Computed values

With r²SCAN, we obtain for orthorhombic Cu5 Pt6 Sn1 (Immm) an average interband ε₂ between 800 and 2500 nm of 26.

With HSE, we obtain for monoclinic La2 Pu1 S6 Tl3 (C2/m) a calculated electronic band gap of 2.59 eV.

Calculations on orthorhombic Eu1 Na1 Pd2 Sn4 (Amm2) with r²SCAN yield an atomic volume of 23.3 Å³/atom.

Calculations on monoclinic Co2 Cs1 O18 P6 (C2/m) with HSE yield a max abs(m) in Co atomic spheres of 2.95 μB.

With HSE, we obtain for Li migration by the interstitial mechanism in BN (P63/mmc) (hexagonal, charge +1) a migration barrier within the (0 0 1) plane of 0.48 eV.

With r2SCAN+U, we obtain for orthorhombic Cr1 La2 O7 Sb1 (Imma) (at 300 K) a κL along a of 3.9 W/mK, a κph ∥ b of 4.5 W/mK and a LTC along the c-axis of 4.4 W/mK.

Calculations on tetragonal Be1 F5 Rb3 (I4/mcm) with r²SCAN yield a mh* (ab plane) of 3.3 m_e and a hole effective mass along c of 8.1 m_e.

Calculations on monoclinic Nb1 Te4 Ti1 (P2/m) with r2SCAN+rVV10 yield a real part of the dielectric function at 633 nm of 5.1 and an absorptive part ε2 of the complex permittivity for 633 nm light of 5.8.

With r²SCAN, we obtain for orthorhombic Co2 Cr1 Ir1 (Cmcm) a number of 3d electrons per chromium atom in filled states of 5.0, a mean energy of the filled chromium 3d states measured from the Fermi level of -2.69 eV, a number of 3d electrons per cobalt atom in filled states of 7.7, a mean energy of the filled cobalt 3d states measured from the Fermi level of -2.78 eV, a number of 5d electrons per iridium atom in filled states of 8.0 and a mean energy of the filled iridium 5d states measured from the Fermi level of -3.81 eV.

With r²SCAN, we obtain for monoclinic Co2 K2 O3 (C2/m) a shear modulus of 13 GPa and a modulus of elasticity of 36 GPa.

Calculations on a self-trapped electron in fergusonite LuNbO4 (C2/c) with r²SCAN yield an E_trap of 0.65 eV, a depth of the level below the bottom of the conduction band of 1.51 eV, a lattice distortion energy of 0.86 eV and a hopping activation energy Ea of 0.21 eV.

With GFN1-xTB (tight binding), we obtain for tetragonal C5 Si4 Ti1 (I-4) (remark: doubtful) a hole conductivity effective mass (directional harmonic mean) of 1.908 m_e.

Calculations on SrCu2O3 (Cmmm) with r²SCAN yield an E_form of -1.51 eV atom⁻¹.

With GAM, we obtain for CdHg3STe3 (Amm2) (+1.6% biaxial strain in the (001) plane) (remark: without LO-TO splitting) a maximum zone-center phonon frequency (no LO-TO splitting) of 175 cm⁻¹.

Calculations on In5PSb4 (R3m) (+1.5% biaxial strain in the (0001) plane) with MACE-MPA-0 (machine-learned potential) (remark: without LO-TO splitting) yield a maximum zone-center phonon frequency (no LO-TO splitting) of 273 cm⁻¹.

Calculations on orthorhombic Mg5 Y6 Zn1 (Cmmm) with r²SCAN yield an E_form of -0.14 eV atom⁻¹.

Calculations on cubic Cl6 Li1 Pu1 Rb2 (Fm-3m) with r2SCAN+rVV10 yield a Pu spin moment magnitude (with SOC) of 4.50 μB.

With PBE0, we obtain for monoclinic Cu1 F4 Ge1 (C2/c) (on the lattice of MnGeF4) a calculated electronic band gap of 3.44 eV.

Calculations on cubic TaC(100)/olivine-type BeAl2O4(100) with r2SCAN+rVV10 (remark: this method failed a lab check: work of separation) yield an interfacial work of separation of 1.45 J/m².

With r2SCAN+rVV10, we obtain for monoclinic Cs3 Ge2 Pb2 Rb1 (C2) an E_form of -0.33 eV atom⁻¹.

Calculations on electrons in the conduction band of cubic Ca3 Pb1 (Pm-3m) with r2SCAN + spin-orbit coupling (remark: The undoped crystal's own electrons and holes change the coefficient by 10 μV/K or more up to 10²⁰ per cm³ at 300 K, up to 10²⁰ at 600 K and up to 10²⁰ at 900 K, and the second set's often at heavier doping and lower temperature too. Those values hang on the overlap, and on giving electrons and holes the same relaxation time. r2SCAN can close a real gap. HSE06 gives these bands no gap) yield a Seebeck coefficient (1e+18 cm⁻³ doping, 600 K) of -23 uV/K, a Seebeck coefficient (1e+19 cm⁻³ doping, 600 K) of -24 uV/K, a Seebeck coefficient (1e+20 cm⁻³ doping, 600 K) of -33 uV/K and a Seebeck coefficient (1e+21 cm⁻³ doping, 600 K) of -41 uV/K.

Calculations on tetragonal Ir3 Mn1 Zr4 (I4/mmm) with r²SCAN yield an energy width of the spin-wave spectrum of 162 meV.

With r2SCAN+U, we obtain for rhombohedral F15 V1 Zr3 (R-3c) a K/G of 1.79, a longitudinal speed of sound of 6.51 km s⁻¹, a shear sound velocity of 3.69 km s⁻¹, an average acoustic velocity of 4.10 km s⁻¹, a Debye temperature (ΘD) of 533 K and a minimum lattice thermal conductivity of 1.5 W/mK.

Calculations on monoclinic Ge1 Te5 Zr4 (C2/m) with r2SCAN+rVV10 yield an unscreened Drude plasma frequency ħω_p of 2.73 eV, a minimum unscreened plasma energy over polarizations of 1.51 eV, a lowest plasmon energy of 17.30 eV, a solar energy absorption of an opaque layer of 57 %, a T_vis of a 10 nm film of 39 % and a spectral extent of optical hyperbolicity of 0.07 eV.